PBEsol+DMFT gives Hf<sub>2</sub>MoCo<sub>6</sub>Al<sub>3</sub> [P4/mmm] (+2.4% biaxial strain in the (001) plane) a Sommerfeld coefficient γ of 55.93 mJ/(mol K²). r²SCAN gives Na<sub>2</sub>ZnSi [Cmcm] a convex hull distance ΔE<sub>hull</sub> of 0.0 meV/atom, an E<sub>coh</sub> per atom of 2.17 eV per atom, a D(E<sub>F</sub>) of 0.06 per eV per atom, a Sommerfeld parameter γ from the bare DOS at E<sub>F</sub> of 0.52 mJ/(mol K²) and a D<sub>calc</sub> of 2.56 g/cm3. r²SCAN gives Nd1 Ni2 Sn2 [P4/nmm] (remark: 4f levels left out) a convex hull distance ΔE<sub>hull</sub> of 0.0 meV/atom, a D(E<sub>F</sub>) of 0.57 per eV per atom, a Sommerfeld parameter γ from the bare DOS at E<sub>F</sub> of 6.70 mJ/(mol K²), a D<sub>calc</sub> of 8.40 g/cm3 and a formation energy E<sub>f</sub> calculated with spin–orbit coupling (SOC) of -0.546 eV per atom. PBEsol+DMFT predicts that a (100)-oriented film of CuAl<sub>8</sub> (about 8 Å thick ({110} on the underlying cubic axes), with Co for the outermost Al) has a Sommerfeld coefficient γ of 41.328 mJ/(mol K²). r²SCAN predicts that ordered In<sub>0.5</sub>Ga<sub>0.5</sub>N [P-4m2] has a direction-averaged CLTE at 300 K of 3.882 ×10⁻⁶ K⁻¹, a mean Gruneisen parameter ⟨γ⟩ (300 K) of 0.830, a C<sub>p</sub> at 300 K of 37.32 J/(mol K) and an entropy at 298.15 K of 38.54 J/(mol K). r²SCAN predicts that Rh<sub>2</sub>MoO<sub>6</sub> [P4<sub>2</sub>/mnm] has a convex hull distance ΔE<sub>hull</sub> of 0.0 meV/atom, an E<sub>coh</sub> per atom of 5.16 eV per atom, a D(E<sub>F</sub>) of 0.27 per eV per atom, a Sommerfeld parameter γ from the bare DOS at E<sub>F</sub> of 5.76 mJ/(mol K²) and a D<sub>calc</sub> of 6.85 g/cm3. r²SCAN gives Ca<sub>2</sub>InSn [P2<sub>1</sub>/m] a convex hull distance ΔE<sub>hull</sub> of 18 meV/atom, an E<sub>coh</sub> per atom of 3.14 eV per atom, a D(E<sub>F</sub>) of 0.37 per eV per atom, a Sommerfeld parameter γ from the bare DOS at E<sub>F</sub> of 3.52 mJ/(mol K²), a D<sub>calc</sub> of 4.23 g/cm3 and a formation energy E<sub>f</sub> calculated with spin–orbit coupling (SOC) of -0.684 eV per atom. r²SCAN+rVV10 gives amorphous (In<sub>0.62</sub>Ga<sub>0.38</sub>)<sub>2</sub>O<sub>3</sub> (remark: a learned potential made the glass) a S<sub>vib</sub> at T = 300 K of 2.57 k_B per atom and an energy of zero-point motion of 64.0 meV/atom. PBEsol+DMFT gives Sc<sub>2</sub>RuIr [Fm-3m] a Sommerfeld coefficient γ of 4.544 mJ/(mol K²). r²SCAN predicts that Sr<sub>3</sub>Ag<sub>8</sub> [Immm] has a convex hull distance ΔE<sub>hull</sub> of 45 meV/atom, an E<sub>coh</sub> per atom of 2.78 eV per atom, a D(E<sub>F</sub>) of 0.36 per eV per atom, a Sommerfeld parameter γ from the bare DOS at E<sub>F</sub> of 9.2 mJ/(mol K²) and a D<sub>calc</sub> of 6.77 g/cm3. PBEsol+DMFT predicts that Ti<sub>6</sub>CoSe<sub>2</sub> [P-62m] has a Sommerfeld coefficient γ of 18.243 mJ/(mol K²). r²SCAN predicts that Hf<sub>2</sub>CoNi<sub>6</sub> [C2/m] has a convex hull distance ΔE<sub>hull</sub> of 62 meV/atom, an E<sub>coh</sub> per atom of 5.42 eV per atom, a D(E<sub>F</sub>) of 0.78 per eV per atom, a Sommerfeld parameter γ from the bare DOS at E<sub>F</sub> of 16.56 mJ/(mol K²), a D<sub>calc</sub> of 11.34 g/cm3 and a formation energy E<sub>f</sub> calculated with spin–orbit coupling (SOC) of -0.386 eV per atom. PBEsol+DMFT predicts that a (1 1 0)-oriented ZrNbMn<sub>2</sub> surface [P4/mmm] (4.3 Å film) has a Sommerfeld coefficient γ of 52.96 mJ/(mol K²). r²SCAN+U predicts that sidorenkite (sodium manganese carbonophosphate) (Na3Mn(CO3)(PO4)) has a lattice vibrational entropy at 50 K of 18 J/(mol K), a lattice vibrational entropy at 100 K of 73 J/(mol K), a lattice vibrational entropy at 200 K of 181 J/(mol K), a lattice vibrational entropy at 298 K of 264 J/(mol K), a lattice vibrational entropy at 600 K of 445 J/(mol K) and a lattice vibrational entropy at 1000 K of 595 J/(mol K). r²SCAN predicts that Sr<sub>2</sub>Pt<sub>2</sub>In<sub>3</sub>Sn [Cm] has a convex hull distance ΔE<sub>hull</sub> of 1 meV/atom, an E<sub>coh</sub> per atom of 3.98 eV per atom, a D(E<sub>F</sub>) of 0.39 per eV per atom, a Sommerfeld parameter γ from the bare DOS at E<sub>F</sub> of 7.28 mJ/(mol K²), a D<sub>calc</sub> of 8.66 g/cm3 and a formation energy E<sub>f</sub> calculated with spin–orbit coupling (SOC) of -0.787 eV per atom. r²SCAN gives Tb3Co4Ge13 [Pm-3n] a convex hull distance ΔE<sub>hull</sub> of 73 meV/atom, a D(E<sub>F</sub>) of 0.29 per eV per atom, a Sommerfeld parameter γ from the bare DOS at E<sub>F</sub> of 13.6 mJ/(mol K²) and a D<sub>calc</sub> of 8.27 g/cm3.